Computed values

1. γ-tellurium dioxide, neutral vacancy on the O sublattice (V_O), lattice site 4a (0.17 0.25 0.22), μ_O at the O-rich limit: r2SCAN unrelaxed formation energy 2.95 eV, change of net moment 0.0 μB
2. C₁₆H₁₅AgN₄O₃S [P1̄]: r2SCAN+rVV10 calculated least direct gap 2.58 eV
3. Ir1 Ni1 O6 Tl2 [C2/m]: r2SCAN+U net moment 0.0 μB per atom
4. lithium hafnate [C2/c]: r2SCAN electron Frohlich coupling 2.89, electron polaron binding 222 meV, electron polaron mass 1.4 m_e, hole Frohlich coupling 4.41, hole polaron binding 355 meV, mean longitudinal polar phonon 75 meV
5. americium monosulfide [Fm3̄m]: r2SCAN energy of formation -2.3 eV per atom
6. C₂H₆AlCl₃Se [Pbcm]: r2SCAN+rVV10 electron mass (along c) 1.0 m_e, electron mass (along a) 1.4 m_e, electron mass (along b) 1.5 m_e
7. NbNiPd [Cmcm]: r2SCAN elastic constant (C44) 82.9 GPa, elastic constant (C55) 65.6 GPa, elastic constant (C66) 69.1 GPa
8. ordered Ba₀.₅Ca₀.₅Te [R3m]: r2SCAN+rVV10 distance to the next valence band 0.24 eV